DFT results

Crystal, Space group, Method, Result
Sc3InGaN5, Cm, PET-OMAD-S (machine-learned potential), conventional cell volume 222.3 Å³; number of formula units Z 2; volume per atom 11.12 Å³
rhombohedral CaTl2MoWO8, "R3m, rhombohedral", HSE06, "cell volume (hexagonal axes, Z = 3) 688.2 Å³; volume per atom 17.65 Å³"
tetragonal Ni2AuSn, "P42/mmc, tetragonal", PBE, unit cell volume 240.2 Å³; number of atoms in the cell 16; volume per atom 15.01 Å³
TiNbO4, C2/m, r2SCAN, volume of the unit cell 305.5 Å³; number of atoms in the cell 24
tetragonal Ga7NP6, "I-4m2, tetragonal", r2SCAN, volume of the unit cell 525.4 Å³; number of atoms in the cell 28
monoclinic Mg3Hf5Zr, "Cm, monoclinic", PBEsol, unit cell volume (Z = 2) 397.7 Å³
monoclinic SrMgZn3O5, "Cm, monoclinic", PBEsol, volume of the unit cell (20 atoms) 226.6 Å³; volume per atom 11.33 Å³
tetragonal CdSiN2, "I-42d, tetragonal", HSE06, cell volume 187.4 Å³; number of formula units Z 4
rhombohedral LiTbS2, "R-3m, rhombohedral", r2SCAN, "volume of the unit cell (hexagonal axes, 12 atoms) 247.2 Å³"
trigonal BaTiV2O8, "P-3m1, trigonal", PET-OMAD-S (machine-learned potential), unit cell volume (12 atoms) 184.9 Å³; volume per atom 15.41 Å³
Cu2CdSiS2Te2, C2, PET-OMat-S (machine-learned potential), unit-cell volume (16 atoms) 379.2 Å³
cubic LiZn, "Fd-3m, cubic", PET-OMat-S (machine-learned potential), unit cell volume 233.3 Å³; number of atoms in the cell 16